Computed values

## CoTeBr in P3m1, on the lattice of RhTeBr
LDA results
bulk modulus: 20 GPa

## Ba2HgS3 in Pnma
r²SCAN results
bulk modulus: 44 GPa

## Ti3Ge in Cmcm
PET-OMat-S (machine-learned potential) results
bulk modulus: 120 GPa

## MnIrB in Pm
r²SCAN results
bulk modulus: 202 GPa

## V3Fe in Pm-3n
r²SCAN results
bulk modulus: 184 GPa

## TaCr2 in P63/mmc
r²SCAN results
bulk modulus: 260 GPa

## Rb3CuO2 in P41212
r2SCAN+U results
bulk modulus: 25 GPa

## LiBaAgGeS4 in P-421m
r2SCAN+rVV10 results
bulk modulus: 49 GPa

## Ho2AlSi2 in Immm
r²SCAN results
bulk modulus: 96 GPa

## Co2Rh in Cm
r²SCAN results
bulk modulus: 227 GPa

## Cu2CdSiSe2Te2 in C2
MACE-MPA-0 (machine-learned potential) results
bulk modulus: 49 GPa

## CuSi2P3 in Cc
r²SCAN results
bulk modulus: 105 GPa

## C14H10Li2O6 in P21/c
r2SCAN+rVV10 results
bulk modulus: 24 GPa

## MnV2Mo in Immm
PET-OMat-S (machine-learned potential) results
bulk modulus: 215 GPa

## ScIrTe in F-43m
r²SCAN results
bulk modulus: 133 GPa

## Cu2CdSiS2Se2 in C2
PET-OMat-S (machine-learned potential) results
bulk modulus: 66 GPa